Computed values

We ran hybrid DFT (HSE06) on Cu3VO6 (space group Cmc21) and found that its maximum absolute local magnetic moment on Cu (atomic-sphere integration) is 0.75 Bohr magnetons.
We ran hybrid DFT (HSE06) on Ag2V2O7 (space group #43) and found that its maximum absolute local magnetic moment on Ag (atomic-sphere integration) is 0.51 Bohr magnetons.
We ran hybrid DFT (HSE06) on BaSrFe4O8 (space group Imm2) and found that its maximum absolute local magnetic moment on Fe (atomic-sphere integration) is 3.71 Bohr magnetons.
When Bi2NiTeO8 (space group Cmmm) is calculated with hybrid DFT (HSE06), the maximum absolute local magnetic moment on Ni (atomic-sphere integration) is 1.72 Bohr magnetons.
We ran hybrid DFT (HSE06) on Na2SrUF8 (space group #119) and found that its maximum absolute local magnetic moment on U (atomic-sphere integration) is 1.71 Bohr magnetons.
When CrSnTaO6 (space group P-31c) is calculated with hybrid DFT (HSE06), the maximum absolute local magnetic moment on Cr (atomic-sphere integration) is 2.53 Bohr magnetons.
We ran hybrid DFT (HSE06) on MnGaNbO6 (space group #102) and found that its maximum absolute local magnetic moment on Mn (atomic-sphere integration) is 2.63 Bohr magnetons.
We ran hybrid DFT (HSE06) on CsRbMoSeS2 (space group #12) and found that its maximum absolute local magnetic moment on Mo (atomic-sphere integration) is 0.64 Bohr magnetons.
We ran hybrid DFT (HSE06) on CdCr2(P2O7)2 (space group #2) and found that its maximum absolute local magnetic moment on Cr (atomic-sphere integration) is 2.42 Bohr magnetons.
When Ba2CeWO6 (space group #2) is calculated with hybrid DFT (HSE06), the maximum absolute local magnetic moment on Ce (atomic-sphere integration) is 0.93 Bohr magnetons and the maximum absolute local magnetic moment on W (atomic-sphere integration) is 0.40 Bohr magnetons.
When CrMoSiO6 (space group #102) is calculated with hybrid DFT (HSE06), the maximum absolute local magnetic moment on Cr (atomic-sphere integration) is 2.40 Bohr magnetons and the maximum absolute local magnetic moment on Mo (atomic-sphere integration) is 0.56 Bohr magnetons.
When Rb3Cu2MgCl9 (space group #164) is calculated with hybrid DFT (HSE06), the maximum absolute local magnetic moment on Cu (atomic-sphere integration) is 0.71 Bohr magnetons.
We ran hybrid DFT (HSE06) on Pd12Ag3Sb (space group #123) and found that its maximum absolute local magnetic moment on Pd (atomic-sphere integration) is 0.41 Bohr magnetons.
When Pb2MnUO6 (space group #12) is calculated with hybrid DFT (HSE06), the maximum absolute local magnetic moment on Mn (atomic-sphere integration) is 4.24 Bohr magnetons and the maximum absolute local magnetic moment on U (atomic-sphere integration) is 0.12 Bohr magnetons.
We ran hybrid DFT (HSE06) on Ba2NiSb2 (space group Ibam) and found that its maximum absolute local magnetic moment on Ni (atomic-sphere integration) is 0.96 Bohr magnetons.
When Fe9Ti3O16 (space group #2) is calculated with hybrid DFT (HSE06), the maximum absolute local magnetic moment on Fe (atomic-sphere integration) is 3.80 Bohr magnetons.
When KFeCrF6 (space group #15) is calculated with hybrid DFT (HSE06), the maximum absolute local magnetic moment on Fe (atomic-sphere integration) is 3.51 Bohr magnetons and the maximum absolute local magnetic moment on Cr (atomic-sphere integration) is 2.43 Bohr magnetons.
We ran hybrid DFT (HSE06) on Hg3PaSe2Br6 (space group #12) and found that its maximum absolute local magnetic moment on Hg (atomic-sphere integration) is 0.22 Bohr magnetons and its maximum absolute local magnetic moment on Se (atomic-sphere integration) is 0.14 Bohr magnetons.
We ran hybrid DFT (HSE06) on La11V12O36 (space group #1) and found that its maximum absolute local magnetic moment on V (atomic-sphere integration) is 1.49 Bohr magnetons.
When Fe2O(SO4)2·7H2O (space group #2) is calculated with hybrid DFT (HSE06), the maximum absolute local magnetic moment on Fe (atomic-sphere integration) is 3.98 Bohr magnetons and the maximum absolute local magnetic moment on O (atomic-sphere integration) is 0.13 Bohr magnetons.
We ran hybrid DFT (HSE06) on Na2Fe3F8 (space group C2/m) and found that its maximum absolute local magnetic moment on Fe (atomic-sphere integration) is 3.51 Bohr magnetons.
We ran hybrid DFT (HSE06) on Mn3Sn(PO4)4 (space group #6) and found that its maximum absolute local magnetic moment on Mn (atomic-sphere integration) is 4.08 Bohr magnetons.
When Sr2YCr3O8 (space group #123) is calculated with hybrid DFT (HSE06), the maximum absolute local magnetic moment on Cr (atomic-sphere integration) is 2.32 Bohr magnetons.
When CsNiGaF6 (space group #74) is calculated with hybrid DFT (HSE06), the maximum absolute local magnetic moment on Ni (atomic-sphere integration) is 1.76 Bohr magnetons.